First-principles data

Calculations on CuIrTeO6 (P-31c) with HSE06 hybrid DFT yield a largest eigenvalue of the hole effective mass tensor of 3.0 m₀, a density-of-states mass md* for holes of 2.7 m₀ and a valence band effective density of states Nv at 300 K of 1.1e+20 cm^-3.
Calculations on Ba3RuO7 (P4/mbm) with HSE06 with spin–orbit coupling yield a largest eigenvalue of the hole effective mass tensor of 2.3 m₀, a density-of-states mass md* for holes of 2.9 m₀ and a valence band effective density of states Nv at 300 K of 1.2e+20 cm^-3.